KCu$_3$P$_3$O$_8$F$_6$ (space group C2/c, no. 15) was studied in HSE06 hybrid DFT, where its magnitude of the largest Cu magnetic moment within atomic spheres equals 0.82 μB.